DFT results

With r2SCAN+rVV10, we obtain for the Bi(0001)–HfO<sub>2</sub>(−111) (baddeleyite structure) interface (remark: this method failed a lab check: a work of adhesion's change between two substrates) a work of separation of 0.370 J/m², a work of adhesion (capped at twice the metal surface energy) of 0.375 J/m² and a contact angle θ of 78.2 degrees.